First-principles data

r2SCAN meta-GGA run on Mg6CdZnO8 [No. 123] finished: cell volume per atom = 10.0 A^3/atom
PET-OMat-S (machine-learned potential) run on GaAlP2 [No. 12], 0.5 GPa finished: cell volume per atom = 21.1 A^3/atom
r2SCAN+rVV10 run on Cs2CePaSe4 [No. 10] finished: cell volume per atom = 34.0 A^3/atom
MACE-MPA-0 (machine-learned potential) run on RuCoSi4 [No. 166] finished: cell volume per atom = 14.0 A^3/atom